[DFT-r2SCAN] BeK2Rb2AsP in R3m, No. 160: unit cell volume (hexagonal axes) = 744.9 Å³, number of atoms in the cell = 21
[DFT-r2SCAN] Ru3BaC in Pm-3m, No. 221: unit cell volume (Z = 1) = 77.40 Å³